Simulation summary

| crystal | space group | system | method | remark | result |
|---|---|---|---|---|---|
| Pd2La2O5 | P4_2/m | electrons in the conduction band | HSE06+SOC | - | peak thermoelectric power factor per relaxation time at room temperature for a thermopower magnitude of 100 μV/K or more 8.3 ×10¹⁰ W/(m K² s) |
| Bi2Sr5OS | P4/mmm | electrons in the conduction band | r2SCAN+SOC | The undoped crystal's own electrons and holes change the coefficient by 10 μV/K or more up to 10¹⁸ per cm³ at 900 K, and the second set's often at heavier doping and lower temperature too. Those values hang on the gap, and on giving electrons and holes the same relaxation time. r2SCAN usually makes a gap too narrow | peak thermoelectric power factor per relaxation time at room temperature for a thermopower magnitude of 100 μV/K or more 3.2 ×10¹⁰ W/(m K² s); peak thermoelectric power factor per relaxation time at 600 K for a thermopower magnitude of 100 μV/K or more 12 ×10¹⁰ W/(m K² s); peak thermoelectric power factor per relaxation time at 900 K for a thermopower magnitude of 100 μV/K or more 35 ×10¹⁰ W/(m K² s) |
| Hf3Ba4S10 | I4/mmm | holes in the valence band | HSE06+SOC | - | (PF/τ)_max (300 K) 15 ×10¹⁰ W/(m K² s); (PF/τ)_max (600 K) 29 ×10¹⁰ W/(m K² s); (PF/τ)_max (900 K) 43 ×10¹⁰ W/(m K² s) |
| Ge4Te3Se | R3m | holes | r2SCAN+SOC | The undoped crystal's own electrons and holes change the coefficient by 10 μV/K or more up to 10¹⁹ per cm³ at 600 K and up to 10²⁰ at 900 K, and the second set's often at heavier doping and lower temperature too. Those values hang on the gap, and on giving electrons and holes the same relaxation time. r2SCAN usually makes a gap too narrow. HSE06 gives these bands a gap of 0.42 eV | (PF/τ)_max (300 K) 22 ×10¹⁰ W/(m K² s); (PF/τ)_max (600 K) 60 ×10¹⁰ W/(m K² s); (PF/τ)_max (900 K) 89 ×10¹⁰ W/(m K² s) |
| AgBiS2 | R-3m | holes | r2SCAN+SOC | The undoped crystal's own electrons and holes change the coefficient by 10 μV/K or more up to 10¹⁹ per cm³ at 600 K and up to 10²⁰ at 900 K, and the second set's often at heavier doping and lower temperature too. Those values hang on the gap, and on giving electrons and holes the same relaxation time. r2SCAN usually makes a gap too narrow. HSE06 gives these bands a gap of 0.67 eV | (PF/τ)_max (300 K) 45 ×10¹⁰ W/(m K² s); (PF/τ)_max (600 K) 130 ×10¹⁰ W/(m K² s); (PF/τ)_max (900 K) 190 ×10¹⁰ W/(m K² s) |
| Au3SnP7 | P21/m | electrons | r2SCAN+SOC | The undoped crystal's own electrons and holes change the coefficient by 10 μV/K or more up to 10¹⁸ per cm³ at 300 K, up to 10¹⁹ at 600 K and up to 10²⁰ at 900 K, and the second set's often at heavier doping and lower temperature too. Those values hang on the gap, and on giving electrons and holes the same relaxation time. r2SCAN usually makes a gap too narrow. HSE06 gives these bands a gap of 0.47 eV | peak thermoelectric power factor per relaxation time at room temperature for a thermopower magnitude of 100 μV/K or more 5.3 ×10¹⁰ W/(m K² s); peak thermoelectric power factor per relaxation time at 600 K for a thermopower magnitude of 100 μV/K or more 12 ×10¹⁰ W/(m K² s); peak thermoelectric power factor per relaxation time at 900 K for a thermopower magnitude of 100 μV/K or more 26 ×10¹⁰ W/(m K² s) |
| olivine InLiGeO4 | - | holes in the valence band | r2SCAN+SOC | - | (PF/τ)_max (300 K) 13 ×10¹⁰ W/(m K² s); (PF/τ)_max (600 K) 23 ×10¹⁰ W/(m K² s); (PF/τ)_max (900 K) 25 ×10¹⁰ W/(m K² s) |
| W2ZrO8 | P-3m1 | electrons in the conduction band | r2SCAN+SOC | - | (PF/τ)_max (300 K) 9.3 ×10¹⁰ W/(m K² s); (PF/τ)_max (600 K) 27 ×10¹⁰ W/(m K² s); (PF/τ)_max (900 K) 45 ×10¹⁰ W/(m K² s) |
| ScAgP2S6 | P-31c | holes in the valence band | r2SCAN+SOC | - | (PF/τ)_max (300 K) 17 ×10¹⁰ W/(m K² s); (PF/τ)_max (600 K) 25 ×10¹⁰ W/(m K² s); (PF/τ)_max (900 K) 27 ×10¹⁰ W/(m K² s) |
| Bi2Mg6AsN | Fm-3m | holes in the valence band | r2SCAN+SOC | The undoped crystal's own electrons and holes change the coefficient by 10 μV/K or more up to 10¹⁸ per cm³ at 600 K and up to 10¹⁹ at 900 K, and the second set's often at heavier doping and lower temperature too. Those values, of which some even have their sign reversed, hang on the gap, and on giving electrons and holes the same relaxation time. r2SCAN usually makes a gap too narrow. HSE06 gives these bands a gap of 0.39 eV | (PF/τ)_max (300 K) 11 ×10¹⁰ W/(m K² s); (PF/τ)_max (600 K) 31 ×10¹⁰ W/(m K² s); (PF/τ)_max (900 K) 46 ×10¹⁰ W/(m K² s) |
| alpha-PbO | - | electrons in the conduction band | r2SCAN+SOC | - | (PF/τ)_max (300 K) 4.8 ×10¹⁰ W/(m K² s); (PF/τ)_max (600 K) 13 ×10¹⁰ W/(m K² s); (PF/τ)_max (900 K) 24 ×10¹⁰ W/(m K² s) |
| Sr6GeO8 | Fm-3m | electrons in the conduction band | r2SCAN+SOC | - | (PF/τ)_max (300 K) 2.6 ×10¹⁰ W/(m K² s); (PF/τ)_max (600 K) 7.2 ×10¹⁰ W/(m K² s); (PF/τ)_max (900 K) 13 ×10¹⁰ W/(m K² s) |
| Sn3Ba2O8 | C2/m | electrons in the conduction band | r2SCAN+SOC | - | (PF/τ)_max (300 K) 2.6 ×10¹⁰ W/(m K² s); (PF/τ)_max (600 K) 7.2 ×10¹⁰ W/(m K² s); (PF/τ)_max (900 K) 13 ×10¹⁰ W/(m K² s) |
| Zr2La2O7 | Cmc2_1 | holes in the valence band | r2SCAN+SOC | The holes are so heavy that they may hop rather than move in bands, which the calculation assumes | (PF/τ)_max (300 K) 8.3 ×10¹⁰ W/(m K² s); (PF/τ)_max (600 K) 11 ×10¹⁰ W/(m K² s); (PF/τ)_max (900 K) 13 ×10¹⁰ W/(m K² s) |
| ScSbTe3 | Pnma | electrons in the conduction band | r2SCAN+SOC | The undoped crystal's own electrons and holes change the coefficient by 10 μV/K or more up to 10¹⁸ per cm³ at 600 K and up to 10¹⁹ at 900 K, and the second set's often at heavier doping and lower temperature too. Those values hang on the gap, and on giving electrons and holes the same relaxation time. r2SCAN usually makes a gap too narrow. HSE06 gives these bands a gap of 0.95 eV | (PF/τ)_max (300 K) 7.3 ×10¹⁰ W/(m K² s); (PF/τ)_max (600 K) 13 ×10¹⁰ W/(m K² s); (PF/τ)_max (900 K) 17 ×10¹⁰ W/(m K² s) |
| Zn2Ge2As3P | C2 | holes in the valence band | HSE06+SOC | - | (PF/τ)_max (300 K) 8.4 ×10¹⁰ W/(m K² s); (PF/τ)_max (600 K) 30 ×10¹⁰ W/(m K² s); (PF/τ)_max (900 K) 60 ×10¹⁰ W/(m K² s) |
| Al3GaP4 | P-43m | electrons in the conduction band | HSE06+SOC | - | peak thermoelectric power factor per relaxation time at 600 K for a thermopower magnitude of 100 μV/K or more 27 ×10¹⁰ W/(m K² s) |
| LaMg2NbN4 | Pmn21 | holes | HSE06+SOC | - | (PF/τ)_max (300 K) 12 ×10¹⁰ W/(m K² s); (PF/τ)_max (600 K) 29 ×10¹⁰ W/(m K² s); (PF/τ)_max (900 K) 38 ×10¹⁰ W/(m K² s) |
| CaBaAs2 | P-6m2 | holes in the valence band | HSE06+SOC | - | peak thermoelectric power factor per relaxation time at room temperature for a thermopower magnitude of 100 μV/K or more 3.2 ×10¹⁰ W/(m K² s); peak thermoelectric power factor per relaxation time at 600 K for a thermopower magnitude of 100 μV/K or more 13 ×10¹⁰ W/(m K² s) |
| MgZn2BeO4 | I-42m | electrons | HSE06+SOC | - | (PF/τ)_max (300 K) 2.4 ×10¹⁰ W/(m K² s); (PF/τ)_max (600 K) 6.7 ×10¹⁰ W/(m K² s); (PF/τ)_max (900 K) 12 ×10¹⁰ W/(m K² s) |
| MgBaAs2 | Fmm2 | holes in the valence band | r2SCAN+SOC | The undoped crystal's own electrons and holes change the coefficient by 10 μV/K or more up to 10²⁰ per cm³ at 300 K, up to 10²¹ at 600 K and up to 10²¹ at 900 K, and the second set's often at heavier doping and lower temperature too. Those values, of which some even have their sign reversed, hang on the gap, and on giving electrons and holes the same relaxation time. r2SCAN usually makes a gap too narrow. HSE06 gives these bands a gap of 0.12 eV | (PF/τ)_max (300 K) 15 ×10¹⁰ W/(m K² s); (PF/τ)_max (600 K) 12 ×10¹⁰ W/(m K² s); (PF/τ)_max (900 K) 5.1 ×10¹⁰ W/(m K² s) |
| sillenite-type TiBi12O20 | - | electrons in the conduction band | r2SCAN+SOC | - | (PF/τ)_max (300 K) 6.7 ×10¹⁰ W/(m K² s); (PF/τ)_max (600 K) 16 ×10¹⁰ W/(m K² s); (PF/τ)_max (900 K) 22 ×10¹⁰ W/(m K² s) |
| C14H18CdO12S2 | P-1 | electrons in the conduction band | r2SCAN+SOC | - | (PF/τ)_max (300 K) 7.2 ×10¹⁰ W/(m K² s); (PF/τ)_max (600 K) 11 ×10¹⁰ W/(m K² s); (PF/τ)_max (900 K) 11 ×10¹⁰ W/(m K² s) |
| Ge4Te3S | P2/c | holes in the valence band | HSE06+SOC | - | (PF/τ)_max (300 K) 30 ×10¹⁰ W/(m K² s); (PF/τ)_max (600 K) 78 ×10¹⁰ W/(m K² s); (PF/τ)_max (900 K) 120 ×10¹⁰ W/(m K² s) |
| Zn2Cu2Ca3As4 | P-3m1 | holes in the valence band | HSE06+SOC | - | (PF/τ)_max (300 K) 4.1 ×10¹⁰ W/(m K² s); (PF/τ)_max (600 K) 12 ×10¹⁰ W/(m K² s); (PF/τ)_max (900 K) 19 ×10¹⁰ W/(m K² s) |
| La4N2Se2S | C2/m | electrons in the conduction band | HSE06+SOC | - | (PF/τ)_max (300 K) 9.3 ×10¹⁰ W/(m K² s); (PF/τ)_max (600 K) 18 ×10¹⁰ W/(m K² s); (PF/τ)_max (900 K) 26 ×10¹⁰ W/(m K² s) |
| PrP5 | P2_1/m | electrons in the conduction band | HSE06 | - | (PF/τ)_max (300 K) 3.3 ×10¹⁰ W/(m K² s); (PF/τ)_max (600 K) 9.8 ×10¹⁰ W/(m K² s); (PF/τ)_max (900 K) 19 ×10¹⁰ W/(m K² s) |
| CuAg2AsO4 | P1 | holes in the valence band | HSE06+SOC | - | (PF/τ)_max (300 K) 11 ×10¹⁰ W/(m K² s); (PF/τ)_max (600 K) 22 ×10¹⁰ W/(m K² s); (PF/τ)_max (900 K) 26 ×10¹⁰ W/(m K² s) |
| LaNb3O9 | P21/m | electrons | r2SCAN+SOC | - | (PF/τ)_max (300 K) 14 ×10¹⁰ W/(m K² s); (PF/τ)_max (600 K) 33 ×10¹⁰ W/(m K² s); (PF/τ)_max (900 K) 47 ×10¹⁰ W/(m K² s) |
| SnLi2TeO6 | Pnn2 | electrons in the conduction band | r2SCAN+SOC | - | (PF/τ)_max (300 K) 2.8 ×10¹⁰ W/(m K² s); (PF/τ)_max (600 K) 7.6 ×10¹⁰ W/(m K² s); (PF/τ)_max (900 K) 14 ×10¹⁰ W/(m K² s) |
| SnCuLa3Se7 | P6_3 | holes in the valence band | HSE06+SOC | - | (PF/τ)_max (300 K) 6.6 ×10¹⁰ W/(m K² s); (PF/τ)_max (600 K) 14 ×10¹⁰ W/(m K² s); (PF/τ)_max (900 K) 18 ×10¹⁰ W/(m K² s) |
| Cd2Sn2SbP3 | C2 | holes | r2SCAN+SOC | The undoped crystal's own electrons and holes change the coefficient by 10 μV/K or more up to 10¹⁸ per cm³ at 600 K and up to 10¹⁹ at 900 K, and the second set's often at heavier doping and lower temperature too. Those values, of which some even have their sign reversed, hang on the gap, and on giving electrons and holes the same relaxation time. r2SCAN usually makes a gap too narrow. HSE06 gives these bands a gap of 0.79 eV | (PF/τ)_max (300 K) 9.8 ×10¹⁰ W/(m K² s); (PF/τ)_max (600 K) 33 ×10¹⁰ W/(m K² s); (PF/τ)_max (900 K) 58 ×10¹⁰ W/(m K² s) |